DFT results

r2SCAN+rVV10 run on Ba2GeP2 (P2_1/c), at T = 300 K finished: ω at 50% κph accumulation (100 nm grains) = 43 cm^-1, ω at 90% κph accumulation (100 nm grains) = 89 cm^-1
DFT (r2SCAN) run on BeS (beryllium sulphide) (P6_3mc), at T = 600 K finished: ω at 50% κph accumulation (100 nm grains) = 194 cm^-1, ω at 90% κph accumulation (100 nm grains) = 277 cm^-1
DFT (r2SCAN) run on rhombohedral calcium uranate, at T = 300 K finished: ω at 50% κph accumulation (100 nm grains) = 108 cm^-1, ω at 90% κph accumulation (100 nm grains) = 375 cm^-1
DFT (r2SCAN) run on BaY2Si2O7F2 (P-1), at 300 K finished: ω at 50% κph accumulation (100 nm grains) = 61 cm^-1, ω at 90% κph accumulation (100 nm grains) = 241 cm^-1
r2SCAN+rVV10 run on Bi2Sn2Te5 (P-3m1), at T = 300 K finished: ω at 50% κph accumulation (100 nm grains) = 40 cm^-1, ω at 90% κph accumulation (100 nm grains) = 66 cm^-1
DFT (r2SCAN) run on NbNiGa (F-43m), at 300 K finished: ω at 50% κph accumulation (100 nm grains) = 141 cm^-1, ω at 90% κph accumulation (100 nm grains) = 215 cm^-1
r2SCAN+U run on FeTi4(PO4)6 (P-1), at T = 300 K finished: ω at 50% κph accumulation (100 nm grains) = 75 cm^-1, ω at 90% κph accumulation (100 nm grains) = 318 cm^-1
r2SCAN+rVV10 run on Hg2SiTe4 (I-4), at 300 K finished: ω at 50% κph accumulation (100 nm grains) = 23 cm^-1, ω at 90% κph accumulation (100 nm grains) = 45 cm^-1
r2SCAN+rVV10 run on P2Se (P21/m), at 600 K finished: ω at 50% κph accumulation (100 nm grains) = 86 cm^-1, ω at 90% κph accumulation (100 nm grains) = 208 cm^-1
r2SCAN+U run on TaVO4 (P21/c), at 600 K finished: ω at 50% κph accumulation (100 nm grains) = 100 cm^-1, ω at 90% κph accumulation (100 nm grains) = 290 cm^-1
r2SCAN+U run on KFeCl3 (Pnma), at T = 300 K finished: ω at 50% κph accumulation (100 nm grains) = 50 cm^-1, ω at 90% κph accumulation (100 nm grains) = 129 cm^-1
r2SCAN+rVV10 run on chalcopyrite MgSnAs2, at T = 300 K finished: ω at 50% κph accumulation (100 nm grains) = 51 cm^-1, ω at 90% κph accumulation (100 nm grains) = 115 cm^-1
DFT (r2SCAN) run on ordered MgSe0.75S0.25 (Pm-3m), at T = 300 K finished: ω at 50% κph accumulation (100 nm grains) = 71 cm^-1, ω at 90% κph accumulation (100 nm grains) = 219 cm^-1
DFT (r2SCAN) run on Cu2MnGaSe4 (I-42m), at 300 K finished: ω at 50% κph accumulation (100 nm grains) = 49 cm^-1, ω at 90% κph accumulation (100 nm grains) = 109 cm^-1
r2SCAN+U run on HfTaMoO6 (P-31c), at 600 K finished: ω at 50% κph accumulation (100 nm grains) = 88 cm^-1, ω at 90% κph accumulation (100 nm grains) = 267 cm^-1
r2SCAN+U run on Zn4MnO5 (P3m1), at T = 300 K finished: ω at 50% κph accumulation (100 nm grains) = 106 cm^-1, ω at 90% κph accumulation (100 nm grains) = 195 cm^-1
r2SCAN+U run on FeB4O7 (P2_1/m), at T = 300 K finished: ω at 50% κph accumulation (100 nm grains) = 165 cm^-1, ω at 90% κph accumulation (100 nm grains) = 543 cm^-1
DFT (r2SCAN) run on ordered Ba0.5Ca0.5P2O6 (P2_1/c), at T = 300 K finished: ω at 90% κph accumulation (100 nm grains) = 471 cm^-1
r2SCAN+U run on NiV2O6 (P-1), at 600 K finished: ω at 50% κph accumulation (100 nm grains) = 83 cm^-1, ω at 90% κph accumulation (100 nm grains) = 298 cm^-1
DFT (r2SCAN) run on AgSbO3 (silver antimonate) (C2/m), at T = 600 K finished: ω at 50% κph accumulation (100 nm grains) = 83 cm^-1, ω at 90% κph accumulation (100 nm grains) = 498 cm^-1
r2SCAN+U run on Na2Ti3Cl8 (C2/m), at 300 K finished: ω at 50% κph accumulation (100 nm grains) = 49 cm^-1, ω at 90% κph accumulation (100 nm grains) = 132 cm^-1
DFT (r2SCAN) run on CaCl2-type platinum(IV) oxide, at T = 300 K finished: ω at 50% κph accumulation (100 nm grains) = 150 cm^-1, ω at 90% κph accumulation (100 nm grains) = 245 cm^-1
DFT (r2SCAN) run on alpha-osmium tetraphosphide, at T = 300 K finished: ω at 50% κph accumulation (100 nm grains) = 101 cm^-1, ω at 90% κph accumulation (100 nm grains) = 265 cm^-1
DFT (r2SCAN) run on Ca8PtN4 (F-43m), at T = 300 K finished: ω at 50% κph accumulation (100 nm grains) = 94 cm^-1, ω at 90% κph accumulation (100 nm grains) = 226 cm^-1